- ZrSnO4 (space group P21/c): r²SCAN+rVV10 volume of the unit cell 136.5 Å³, number of atoms in the cell 12
- ScCuF6 (space group R-3m): PBEsol volume of the unit cell (hexagonal axes) 244.6 Å³, number of formula units Z 3
- Zn3Mg3N4 (space group P2/m): PBEsol volume of the unit cell 119.6 Å³, number of formula units Z 1
- TaAl (space group Pm-3m): HSE06 volume of the unit cell 33.00 Å³, number of formula units Z 1, volume per atom 16.50 Å³
- InGa3P4 (space group P-4m2): PBEsol volume of the unit cell 170.7 Å³, number of formula units Z 1
- NiAu4Ag (space group P4/mmm): OFR2 volume of the unit cell 95.61 Å³, number of atoms in the cell 6
- Ni3Al (space group I4/mmm): optB86b-vdW volume of the unit cell 89.27 Å³, number of atoms in the cell 8, volume per atom 11.16 Å³
- strontium nickelate (space group Pnma): r²SCAN+U volume of the unit cell 240.8 Å³, number of formula units Z 4
- CuTe2I (space group P21/c): PBE volume of the unit cell (Z = 4) 564.8 Å³, volume per atom 35.30 Å³
- Cs2Pb2Br3Cl3 (space group R-3m): rev-vdW-DF2 volume of the unit cell (hexagonal axes) 1200 Å³, number of formula units Z 3
- K5Pa3Te8 (space group R-3m): r²SCAN+rVV10 volume of the unit cell (hexagonal axes) 1790 Å³, number of formula units Z 3
- Ga3B2As4Sb (space group R3m): MACE-MPA-0+D3(BJ) (machine-learned potential) volume of the unit cell (hexagonal axes, 30 atoms) 590.8 Å³
- ZnAl2SiP4 (space group Pmn21): r²SCAN+rVV10 volume of the unit cell (16 atoms) 314.2 Å³
- GeSc2Te4 (space group I-4m2): PET-OMat-S (machine-learned potential) volume of the unit cell 412.8 Å³, number of formula units Z 2
- K2OsTaO6 (space group P4/mmm): r2SCAN volume of the unit cell (Z = 1) 122.5 Å³, volume per atom 12.25 Å³
- CrRu3Si3 (space group Pnma): r2SCAN volume of the unit cell (Z = 4) 353.1 Å³
- TiZrN2 (space group C2/m): PET-OMat-S (machine-learned potential) volume of the unit cell 262.3 Å³, number of formula units Z 6
- YGa3N4 (space group I-42m): GFN1-xTB (tight binding) volume of the unit cell 181.9 Å³, number of atoms in the cell 16
- CePtSb (space group P63mc): r2SCAN volume of the unit cell 148.0 Å³, number of atoms in the cell 6, volume per atom 24.67 Å³
- silver indium telluride (space group I-42d): r²SCAN+rVV10 volume of the unit cell (16 atoms) 535.0 Å³
- Sc4In3AlN8 (space group Pm): MACE-MPA-0 (machine-learned potential) volume of the unit cell (16 atoms) 187.1 Å³
- Cs2GeCl2At2 (space group I4/mmm): SCAN volume of the unit cell (14 atoms) 560.3 Å³
- LiCuHfSe3 (space group P21/m): r2SCAN volume of the unit cell (Z = 2) 249.1 Å³
- Pd12AuSn3 (space group P4/mmm): PET-OMat-S (machine-learned potential) volume of the unit cell 261.4 Å³, number of atoms in the cell 16
- Rh4Cu (space group I4/mmm): r2SCAN volume of the unit cell 133.9 Å³, number of formula units Z 2, volume per atom 13.39 Å³
- CoSeBr (space group C2/m): rVV10 volume of the unit cell 254.2 Å³, number of atoms in the cell 12, volume per atom 21.18 Å³
- Li4Ni3Mn3O12 (space group P-1): r²SCAN+U volume of the unit cell (22 atoms) 205.9 Å³, volume per atom 9.360 Å³
- K2ZnSn2Se6 (space group P4/ncc): r²SCAN+rVV10 volume of the unit cell 1299 Å³, number of atoms in the cell 44, volume per atom 29.52 Å³
- GaAlAs2 (space group Pna21): r2SCAN volume of the unit cell 365.3 Å³, number of atoms in the cell 16, volume per atom 22.83 Å³
- HfTa3N6 (space group P21/m): r2SCAN volume of the unit cell (Z = 2) 217.6 Å³, volume per atom 10.88 Å³
- IrAl7 (space group Cmmm): r2SCAN volume of the unit cell (Z = 2) 239.5 Å³
- MgCdS2 (space group R3m): PBEsol volume of the unit cell (hexagonal axes, 12 atoms) 283.7 Å³